DFT results

## Bi2Te3-type In₂Te₃, hole carriers
HSE06 with spin–orbit coupling results
Seebeck coefficient at 900 K (doping 1e+21 per cm³): 9 μV/K

## cubic PtIn₂(110)/cubic ZnS(110) stack
r2SCAN+rVV10 results
shortest distance across: 2.48 Å
interface dipole: -0.311 eV

## LiMnF4·H2O (Pnma)
r2SCAN+U results
rms displacement at 298 K (Li, a): 0.115 Å
rms displacement at 298 K (Li, b): 0.138 Å
rms displacement at 298 K (Li, c): 0.141 Å
rms displacement at 298 K (Mn, a): 0.082 Å
rms displacement at 298 K (Mn, b): 0.079 Å
rms displacement at 298 K (Mn, c): 0.082 Å

## Ba₂CuO₂Cl (R3̄m), negative charge carriers (e⁻)
r2SCAN with spin–orbit coupling results
Seebeck coefficient at 600 K (doping 1e+18 per cm³): -718 μV/K
Seebeck coefficient at 600 K (doping 1e+19 per cm³): -520 μV/K
Seebeck coefficient at 600 K (doping 1e+20 per cm³): -323 μV/K
Seebeck coefficient at 600 K (doping 1e+21 per cm³): -134 μV/K

## Gd₃SiI₃ (I4₁32)
r2SCAN+rVV10 results
bulk modulus: 37 GPa

## BaCo₂GeP (I4mm)
r²SCAN results
remark: metallic, and in good metals electrons carry most of the heat
electronic thermal conductivity by Wiedemann Franz at 300 K: 34 W/(m K)
bulk over shear modulus: 1.59
longitudinal sound speed: 4.97 km/s
transverse sound speed: 2.91 km/s
mean sound speed: 3.23 km/s
Debye temperature: 363 K
minimum lattice thermal conductivity: 0.86 W/(m K)

## Rb₄KPu₃O₁₂ (I4/m)
r2SCAN+U results
energy above hull: 0.0 meV/atom
density: 6.46 g/cm³

## Sr6YAl(BO3)6 (R-3), electrons
HSE06 with spin–orbit coupling results
Seebeck coefficient at 600 K (doping 1e+18 per cm³): -495 μV/K
Seebeck coefficient at 600 K (doping 1e+19 per cm³): -300 μV/K
Seebeck coefficient at 600 K (doping 1e+20 per cm³): -126 μV/K

## Cs₂Mn₃Te₄ (Ibam)
r2SCAN+rVV10 results
sizes of spin moments (with spin-orbit coupling, Mn): 4.27 μB

## amorphous Zr₆₈P₁₈Cu₁₄
r²SCAN results
remark: a learned potential made the glass
harmonic heat capacity (500 K): 0.318 J/(g K)
harmonic heat capacity (600 K): 0.321 J/(g K)

## Dy₃InC (Pm3̄m)
r²SCAN results
field gradient Vzz (In): 0.00 ×10²¹ V/m²
field gradient Vzz (C): 0.00 ×10²¹ V/m²

## Ti₂MnIn (Cmmm)
rSCAN results
density of states within about 0.4 eV of the Fermi level: 0.526 states/eV per atom

## LuV₁₈Te₂₃Se₁₀S₃ (Pm)
r²SCAN results
formation energy: -0.67 eV/atom

## ZrAu2Al (P63/mmc), (10-10) surface, 11.5 Å film
GGA-PBEsol results
work function: 4.13 eV

## ZrRu₅Al₄ (P4/mmm)
r²SCAN results
interband ε2 (0.5 eV): 69
interband ε2 (0.75 eV): 23
interband ε2 (1 eV): 11
interband ε2 (1.25 eV): 8.1
interband ε2 (1.5 eV): 6.7
interband ε2 (2 eV): 9.5

## sulvanite-type Cu₃TaTe₄, Mg(Cu) center, in the growth that favours it most
r2SCAN+rVV10 with HSE06 band edges results
remark: further charges may be stable
formation energy with Fermi level in mid gap: 1.23 eV

## KZn₄Sb₃O₁₂ (R3)
r²SCAN results
formation energy: -1.67 eV/atom

## BiHfSnO₆ (P4₂nm)
r²SCAN results
colour CIELAB (L*): 50
colour CIELAB (a*): -3
colour CIELAB (b*): 9
colour CIELAB (C*): 10

## MgMn₃SeTe₃ (C2)
HISS results
calculated band gap: 3.03 eV

## Ba2LaWO6 (C2/m)
r2SCAN+U results
quadrupole coupling size (La): 32.4 MHz
highest NQR line (La): 6.51 MHz
field gradient Vzz (W): 7.68 ×10²¹ V/m²
field gradient's asymmetry (W): 0.32

## orthorhombic Cu₃Al(100)/tetragonal CoSn₂(110) stack
r2SCAN+rVV10 results
work of separation: 2.25 J/m²
shortest distance across: 2.49 Å
contact potential: 0.426 eV

## C₁₄H₁₁FN₂O₃ (Cc)
r2SCAN+rVV10 results
electron mass (along c): 1.0 m_e

## Tl2BaPbCl6 (P21/c)
r2SCAN+rVV10 results
energy above hull: 75 meV/atom
cohesive energy: 3.56 eV/atom
density: 4.98 g/cm³
formation energy with spin-orbit coupling: -1.697 eV/atom

## Sr₆ZrO₈ (Fm3̄m), O vacancy (Va(O)) diffusion, ion charge: -2, path: the easiest
HSE06 on a learned potential's paths results
migration barrier: 2.16 eV

## C₄H₂N₂S₄ (P2₁/c), at 4.5 GPa
r2SCAN+rVV10 results
density of states within about 0.4 eV of the Fermi level: 0.221 states/eV per atom

## La₃Ni₄Ge₂ (C2/m)
r²SCAN results
interband ε2 (3 eV): 11
interband ε2 (5 eV): 6.8

## SmAlO3 (Pnma)
r2SCAN0 results
remark: 4f levels left out
calculated least direct gap: 7.33 eV

## Ta₂VW₅ (I4/mmm)
r²SCAN results
nearest neighbours (Ta–W): 2.75 Å
nearest neighbours (V–W): 2.75 Å
nearest neighbours (W–W): 2.75 Å

## Ba₂CuO₂F (R3̄m), neutral Va(O) center, 42-atom cell, from the pure elements
r2SCAN+D3(BJ)-ATM results
formation energy: 5.17 eV

## HfTiGe2O8 (Cm)
r²SCAN results
formation energy: -2.61 eV/atom

## GaAlNP (Pmc21)
SCAN+rVV10 results
formation energy: -0.72 eV/atom

## MgZr₅ (Cm)
r²SCAN results
states at the Fermi level: 0.97 per eV per atom